Computed values

CuTiZr₂ (110) surface [No. 123], 4.3 Å slab; r²SCAN+D3(BJ)-ATM; density of states within about 0.2 eV of the Fermi level: 0.959 states/eV per atom
Pd₅Rh (101) surface [No. 123], 5.3 Å slab; AM05; density of states within about 0.2 eV of the Fermi level: 2.215 states/eV per atom
GaPdBa [No. 129]; HISS; density of states within about 0.2 eV of the Fermi level: 0.507 states/eV per atom
In₂AuNi₂ [No. 127]; DFT-PBEsol; density of states within about 0.2 eV of the Fermi level: 0.515 states/eV per atom
Bi₄YLa₃ [No. 65], +2.25% [100]/[001] shear strain; BEEF-vdW; density of states within about 0.2 eV of the Fermi level: 0.127 states/eV per atom; energy relative to the unstrained cell: 2.862 meV/atom; shear stress: 1.122 GPa
Cu₃AsSe₄ [No. 215]; DFT (LDA); density of states within about 0.2 eV of the Fermi level: 0.383 states/eV per atom
MoW₂GeC₄ [No. 156], -0.5% (11-20) biaxial strain; DFT (LDA); density of states within about 0.2 eV of the Fermi level: 0.537 states/eV per atom
PbAl₄Ni [No. 123]; LAK (remark: doubtful: it relaxed to a cell whose proportions differ from the given one's by over 8%); density of states within about 0.2 eV of the Fermi level: 0.449 states/eV per atom
Al₃CuNi₂ [No. 65]; DFT-r2SCAN; density of states within about 0.2 eV of the Fermi level: 0.258 states/eV per atom
Cr3Fe3GeAs2 [P-62m]; DFT-HSE06; density of states within about 0.2 eV of the Fermi level: 0.246 states/eV per atom; spin polarisation near the Fermi level: -28.77 %; largest spin moment on one atom: 3.204 μB
Pt [Im-3m]; DFT-PBEsol; density of states within about 0.2 eV of the Fermi level: 0.971 states/eV per atom; mean Fermi velocity: 6.739 10⁵ m/s; energy relative to the fcc structure: 122.3 meV/atom
Pd₈Ir (001) surface [No. 139], 3.9 Å slab; DFT-r2SCAN; density of states within about 0.2 eV of the Fermi level: 1.474 states/eV per atom
Ni₈Ir₂Fe (110) surface [No. 12], 6.8 Å slab; vdW-DF; density of states within about 0.2 eV of the Fermi level: 1.487 states/eV per atom; spin polarisation near the Fermi level: -29.59 %; largest spin moment on one atom: 2.874 μB
Al₃Pd₂Sr [No. 191]; SG4; density of states within about 0.2 eV of the Fermi level: 0.600 states/eV per atom
PtSrRa₂O₆ (110) surface [No. 225], 6.1 Å slab; DFT-PBEsol; density of states within about 0.2 eV of the Fermi level: 1.038 states/eV per atom
BiSnIn₂Cu [No. 156], in the unit cell of AuIn₂SnBi; OFR2; density of states within about 0.2 eV of the Fermi level: 0.507 states/eV per atom
FeCo2PtN [P4/mmm], +2% biaxial strain in the (001) plane; DFT (LDA); density of states within about 0.2 eV of the Fermi level: 1.046 states/eV per atom; spin polarisation near the Fermi level: -47.81 %; largest spin moment on one atom: 2.301 μB; energy relative to the unstrained cell: 13.63 meV/atom; mean in-plane stress, positive in tension: 9.876 GPa
Ga₄Ca [No. 139]; r²SCAN+D3(BJ)-ATM; density of states within about 0.2 eV of the Fermi level: 0.173 states/eV per atom
TlU₂Se₆ [No. 71], +2.4% (001) biaxial strain; PBEsol+SOC; density of states within about 0.2 eV of the Fermi level: 1.350 states/eV per atom; largest spin moment on one atom: 1.404 μB; largest orbital moment on one atom, in size: 1.950 μB
SnAuBa [No. 187]; DFT-PBEsol; density of states within about 0.2 eV of the Fermi level: 0.511 states/eV per atom; mean Fermi velocity: 4.798 10⁵ m/s; shear modulus (Hill average): 19.13 GPa; Young's modulus (Hill average): 49.78 GPa; elastic constant C11: 99.31 GPa; elastic constant C12: 46.51 GPa
Cu₄PtRh₃ [No. 10]; LAK; density of states within about 0.2 eV of the Fermi level: 0.783 states/eV per atom
Al₃CuPt₄ [No. 123], in the unit cell of Ni₄CuAl₃; DFT (LDA); density of states within about 0.2 eV of the Fermi level: 0.338 states/eV per atom
CuAu₂ [No. 139]; SCAN; density of states within about 0.2 eV of the Fermi level: 0.243 states/eV per atom; mean Fermi velocity: 11.29 10⁵ m/s
Nb₃Ta₂Ti [No. 123], in the unit cell of TiTa₂Mo₃; DFT-HSE06; density of states within about 0.2 eV of the Fermi level: 1.283 states/eV per atom
Al₂Ni₂Co (0001) surface [No. 166], 9.7 Å slab; DFT-PBEsol; density of states within about 0.2 eV of the Fermi level: 0.850 states/eV per atom; spin polarisation near the Fermi level: 4.99 %; largest spin moment on one atom: 0.454 μB
IrFe₈ (110) surface [No. 139], 12.1 Å slab; DFT-r2SCAN; density of states within about 0.2 eV of the Fermi level: 0.738 states/eV per atom; spin polarisation near the Fermi level: -56.30 %; largest spin moment on one atom: 3.109 μB
Mg2ScZrAu2Cu2 [P-4m2]; vdW-DF3-opt2; density of states within about 0.2 eV of the Fermi level: 0.606 states/eV per atom
Nb₂CuSb₃ [No. 115], +0.75% [001] uniaxial strain; DFT-r2SCAN; density of states within about 0.2 eV of the Fermi level: 0.557 states/eV per atom; energy relative to the unstrained cell: 0.683 meV/atom; uniaxial stress, positive in tension: 1.371 GPa
TiRbBr₃ [No. 194]; DFT-r2SCAN (remark: doubtful: it relaxed to a cell whose proportions differ from the given one's by over 8%); density of states within about 0.2 eV of the Fermi level: 0.963 states/eV per atom; spin polarisation near the Fermi level: 100 %; largest spin moment on one atom: 1.409 μB
SnMoW₂C₄ [No. 156]; r²SCAN-L; density of states within about 0.2 eV of the Fermi level: 0.393 states/eV per atom
hafnium lead carbide MAX phase; N12; density of states within about 0.2 eV of the Fermi level: 0.382 states/eV per atom
V2Al3 [C2/m]; DFT-r2SCAN; density of states within about 0.2 eV of the Fermi level: 0.342 states/eV per atom; Drude plasma energy (mean over directions): 3.634 eV; resistivity times mean free path, ρλ (mean over directions): 18.51 10⁻¹⁶ Ω m²